Q: What does r2SCAN+rVV10 with HSE06 band edges give for trigonal GeO2 (10-10) with a trigonal SrMg2Sb2 (10-11) overlayer?
A: The valence offset (film less substrate) is 4.12 eV and the conduction offset (film less substrate) is -0.0153 eV.